{"formula": "IrCl6F2", "sg": "P21/c, No. 14", "xc": "r2SCAN+rVV10", "shortest Ir–F bond length [angstrom]": 1.91, "distance between nearest chlorine atoms [angstrom]": 2.18, "shortest Ir–Cl bond length [angstrom]": 2.31}
{"formula": "Sn5W8O22", "sg": "P63/m", "case": "temperature: 300, mass of: W, mass: 297.0", "xc": "Boltzmann equation in r2SCAN, with W's mass set to 297", "share of κ_lat due to interband phonon tunnelling at 300 K (r2SCAN, Boltzmann equation, mass substitution on one element) [%]": 9.22, "four-phonon scattering fraction for heat-carrying modes at 300 K from the Boltzmann transport equation with r2SCAN and an altered atomic mass for one element [%]": 10.7, "phonon mean free path at 50% cumulative lattice thermal conductivity at 300 K (BTE, r2SCAN, one element's mass changed) [nm]": 85.3, "BTE-calculated LTC along the a axis at 300 K using r2SCAN with one element assigned a different mass [W/m-K]": 3.66, "b-axis lattice thermal conductivity at 300 K (BTE, r2SCAN) with the atomic mass of one element changed [W/m-K]": 3.66, "lattice thermal conductivity along the c axis at 300 K (BTE, r2SCAN, one element's mass modified) [W/m-K]": 2.14}
{"formula": "Sb4Se3S3", "sg": "P21/m, No. 11", "xc": "r2SCAN+rVV10", "remark": "without LO-TO splitting", "highest phonon wavenumber at q = 0 (without LO–TO splitting) [cm-1]": 323}
{"formula": "BaAu2SnSe3S", "sg": "P1, No. 1", "xc": "r2SCAN+rVV10", "single-crystal elastic constant C24 [GPa]": -6.9, "single-crystal elastic constant C25 [GPa]": 0.7, "single-crystal elastic constant C26 [GPa]": -3.6, "single-crystal elastic constant C34 [GPa]": -3.9, "single-crystal elastic constant C35 [GPa]": 5.8, "single-crystal elastic constant C36 [GPa]": 2.2}
{"formula": "Rh2ZnPdBi8", "sg": "I4/mmm, No. 139", "xc": "HSE06", "Voigt–Reuss–Hill shear modulus [GPa]": 25.11, "Hill Young's modulus E_H [GPa]": 68.11, "highest zone-center phonon frequency of the computed cell [cm-1]": 131.1, "isotropic Poisson ratio (VRH)": 0.356, "v_L (polycrystal) [km/s]": 3.200, "aggregate shear-wave velocity V_S [km/s]": 1.512}
{"formula": "Cu2CdGeSeS3", "sg": "Cm, No. 8", "case": "substitutional nitrogen on the sulfur site (N_S), Wyckoff position 2a at (0.89, 0, 0.75), chemical potentials most favourable to the defect", "xc": "r2SCAN with HSE06 band edges", "ΔE_f(q = 0) with the Fermi energy at the VBM [eV]": 3.21, "ΔE_f(q = -1) with the Fermi energy at the VBM [eV]": 3.34}
{"formula": "GaAl2P2Sb", "sg": "I-4m2, No. 119", "xc": "PET-MAD-S 1.6+D3(BJ) (machine-learned potential)", "C44 [GPa]": 51.71, "isotropic Poisson ratio (VRH)": 0.267, "empirical Vickers hardness estimate [GPa]": 5.836, "v_L (polycrystal) [km/s]": 5.709, "aggregate shear-wave velocity V_S [km/s]": 3.218, "Debye temperature Θ_D from the average sound velocity [K]": 375.9}
{"formula": "Ca2FeAlO5", "sg": "Pnma, No. 62", "experimental value": "Ca2FeAlO5 (brownmillerite, Ima2): refractive index = 2.01", "xc": "r2SCAN+U shifted to the HSE06 gap", "long-wavelength index of refraction": 1.89, "high-frequency dielectric constant ε_∞": 3.59, "index of refraction n for 589 nm light": 1.94, "birefringence Δn at long wavelengths": 0.111, "birefringence at 589 nm": 0.129, "Abbe no.": 27}
{"formula": "wurtzite-stannite copper zinc tin sulphide", "case": "Er incorporated on the Cu sublattice", "xc": "r2SCAN with HSE06 band edges", "remark": "further charges may be stable", "zero-phonon line (ZPL) for hole capture at q = +1 [eV]": 0.86, "reorganisation energy λ for hole capture by a centre of charge +1 [eV]": 0.40, "avg. phonon energy (h⁺ capture at q = +1) [meV]": 25, "lower bound on the Huang–Rhys factor S for hole capture in charge state +1": 15.8, "classical barrier ΔE_b for non-radiative hole capture in the +1 charge state [eV]": 0.13, "luminescence peak if a centre of charge +1 captures a hole radiatively [eV]": 0.46}
{"formula": "BaFeN2", "sg": "C2/c, No. 15", "xc": "r2SCAN", "5d-projected local density of states at the Fermi level per eV per barium atom": 0.086, "3d-projected local density of states at the Fermi level per eV per iron atom": 0.32, "2p-projected local density of states at the Fermi level per eV per nitrogen atom": 0.26}
{"formula": "CdInAsS(11-20) slab", "sg": "R3m, No. 160", "case": "12.7-Å-thick slab", "xc": "LDA", "valence band maximum below the vacuum level [eV]": 5.49}
{"formula": "Ca5Mg4Al", "sg": "P4/mmm, No. 123", "xc": "MS0", "remark": "doubtful: it includes the strain energy of another functional's geometry", "E_f [eV per atom]": -0.08}
{"formula": "Cs2TlPaF8", "sg": "I-4m2, No. 119", "xc": "r2SCAN + spin-orbit coupling", "valence-band spin splitting Δ_v [meV]": 9, "CB spin splitting [meV]": 25}
{"formula": "Tl2OsO2F4", "sg": "C2/m, No. 12", "xc": "HSE06", "theoretical electronic band gap [eV]": 2.72}
{"formula": "Sr2AgIn3Sn4", "sg": "P-4m2", "xc": "r2SCAN", "ε_2^inter(3 eV)": 17, "ε_2^inter(5 eV)": 4.2}
{"formula": "In2Ti2O7", "sg": "C2/m, No. 12", "case": "neutral missing oxygen atom (v_O), Wyckoff 8j, x = 0.23, y = 0.17, z = 0.21, oxygen-rich growth", "xc": "r2SCAN", "unrelaxed formation energy E_f [eV]": 5.25, "Δμ_tot [Bohr magnetons]": 0.0}
{"formula": "TiAg4Cu5", "sg": "P3m1, No. 156", "case": "at the lattice parameters of CoAg4Cu5", "xc": "PBEsol", "mean distance to the closest neighbouring atom [angstrom]": 2.594, "average Ti-site bond length (12 nearest neighbors) [angstrom]": 2.724}
{"formula": "rhodochrosite (MnCO3)", "sg": "R-3c, No. 167", "case": "+2% uniaxial deformation along [0001], cell otherwise fixed", "xc": "r2SCAN", "mean distance to the closest neighbouring atom [angstrom]": 1.474, "minimum first-shell distance around O [angstrom]": 1.293, "first-shell O bond distance (max.) [angstrom]": 1.293}
{"formula": "CaSn3/diamond (100)", "xc": "r2SCAN with HSE06 band edges", "remark": "this method failed its lab check", "Φ_Bn [eV]": 4.49, "Φ_Bp [eV]": 0.81}
{"formula": "FeOsC8O8", "sg": "C2/m, No. 12", "xc": "LDA+U", "hole eff. mass (directional harmonic avg.) [m_e]": 3.632}
{"formula": "PuSI", "sg": "Pmmn, No. 59", "xc": "r2SCAN+rVV10", "average partial charge on plutonium by Bader partitioning [e]": 1.81, "average partial charge on sulfur by Bader partitioning [e]": -1.22, "average partial charge on iodine by Bader partitioning [e]": -0.60}
{"formula": "BaIr2Zn5", "sg": "Immm, No. 71", "xc": "r2SCAN", "product of resistivity and electron mean free path along the least favourable axis [×10⁻¹⁶ Ω m²]": 27.5}
{"formula": "PdAuGa4", "sg": "P4/mmm, No. 123", "xc": "r2SCAN", "remark": "metallic, and in good metals electrons carry most of the heat", "B/G": 4.99, "longitudinal sound velocity [km/s]": 3.67, "shear-wave speed c_s [km/s]": 1.46, "Debye sound velocity v_D [km/s]": 1.66, "θ_D [K]": 188, "minimal lattice thermal conductivity (k_min) [W/m-K]": 0.53}
{"formula": "KNH2SO3(010) slab", "sg": "Pbcm, No. 57", "case": "terminated by 2 O, with 2 H beneath", "xc": "r2SCAN", "outward displacement of the outermost O atoms relative to the slab centre [angstrom]": -0.10}